Calculated properties

At the r2SCAN level, Ti5In2C3 (R-3m) shows a reflectance (450 nm) of 48 %, a reflectance (550 nm) of 49 %, a reflectance (633 nm) of 51 % and a reflectance (650 nm) of 51 %.
At the r2SCAN+U+rVV10 level, TlMoBr6 (P-1) shows a sizes of spin moments (with spin-orbit coupling, Mo) of 2.21 μB.
According to r2SCAN+rVV10, BaAu2Te2 (I41/amd, #141) has a distance to the next valence band of 0.00 eV.
According to r2SCAN, LuZnSn2 (P4/nmm, #129) has a reflectance (450 nm) of 61 %, a reflectance (550 nm) of 58 %, a reflectance (633 nm) of 55 % and a reflectance (650 nm) of 55 %.
At the r2SCAN level, CrCo2 (Cmcm, #63) shows a largest spin moment within a sphere of 1.95 μB.
At the r2SCAN level, ScNi2Ir (P4/mmm) shows a states at Fermi level with spin-orbit coupling of 0.74 per eV per atom and a cohesive energy with spin-orbit coupling of 5.35 eV/atom.
At the r2SCAN level, La4ZrSn3 (I4/mcm) shows a site moments (La) of 0.13 μB and a site moments (Zr) of 0.70 μB.
At the r2SCAN+rVV10, from the Fermi surface level, YNi2Ga2 (I4/mmm, #139) shows a mean plasma frequency of 4.90 eV.
At the r2SCAN level, ScRh2PdB (P4/mmm, #123) shows a field gradient Vzz (Pd) of -4.28 ×10²¹ V/m², a field gradient's asymmetry (Pd) of 0.00, a quadrupole coupling size (Pd) of 68.3 MHz, a highest NQR line (Pd) of 20.5 MHz, a field gradient Vzz (B) of 0.37 ×10²¹ V/m² and a field gradient's asymmetry (B) of 0.00.
According to SevenNet-l3i5 (machine-learned potential), WRuAl2 (Ama2) (remark: doubtful: it relaxed to a cell whose proportions differ from the given one's by over 8%) has a volume of 15.0 Å³/atom.
At the r2SCAN level, SrCaB5O9Cl·H2O (P1) (at 300 K) shows a cubic forces at classical thermal displacements percent of harmonic of 12 and a four phonon percent of heat carrying phonons scattering of 20.
At the LDA level, Na3SbTe3 (R3m, #160) shows a computed smallest direct gap of 0.404 eV.